We ran HSE on zirconium nickel oxide (Zr3NiO) in #63 and found that its unit cell volume (Z = 4) is 318.1 Å³. When In2Ga4PAs5 in #6 is calculated with LDA, the unit cell volume is 281.8 Å³, the number of atoms in the cell is 12 and the volume per atom is 23.48 Å³.